r²SCAN + SOC run on monoclinic potassium chromium trifluoride finished: magnetic anisotropy constant K = 0.015 MJ/m³, MAE = 0.0069 meV per magnetic atom
r²SCAN + SOC run on MnTc2O8 (C2/m) finished: magnetic anisotropy constant K = 0.094 MJ/m³, MAE = 0.091 meV per magnetic atom